Calculated properties

Calculations on tetragonal Co<sub>9</sub>ErSi<sub>2</sub> in I4<sub>1</sub>/amd with r²SCAN yield a plasma frequency of 2.73 eV, a rms Fermi velocity of 2.08 ×10⁵ m/s, a resistivity times mean free path of 17.2 ×10⁻¹⁶ Ω m², a lowest plasma frequency of 2.48 eV, a highest plasma frequency of 3.18 eV and a resistivity times mean free path along best axis of 12.3 ×10⁻¹⁶ Ω m². With r²SCAN, we obtain for tetragonal AgPd<sub>2</sub>Sr<sub>5</sub> in I4/mcm a plasma frequency of 2.43 eV, a rms Fermi velocity of 3.23 ×10⁵ m/s, a resistivity times mean free path of 29.1 ×10⁻¹⁶ Ω m², a lowest plasma frequency of 2.25 eV, a highest plasma frequency of 2.74 eV and a resistivity times mean free path along best axis of 22.8 ×10⁻¹⁶ Ω m². With r²SCAN, we obtain for orthorhombic SnAlBa in Pnma a plasma frequency of 2.54 eV, a rms Fermi velocity of 5.54 ×10⁵ m/s, a resistivity times mean free path of 44.7 ×10⁻¹⁶ Ω m², a lowest plasma frequency of 1.86 eV, a highest plasma frequency of 2.82 eV and a resistivity times mean free path along best axis of 36.5 ×10⁻¹⁶ Ω m². With r²SCAN, we obtain for tetragonal ZnW<sub>4</sub>Ta<sub>5</sub> in P4/mmm a plasma frequency of 4.96 eV, a rms Fermi velocity of 4.86 ×10⁵ m/s, a resistivity times mean free path of 10.9 ×10⁻¹⁶ Ω m², a lowest plasma frequency of 2.78 eV, a highest plasma frequency of 5.75 eV and a resistivity times mean free path along best axis of 8.19 ×10⁻¹⁶ Ω m².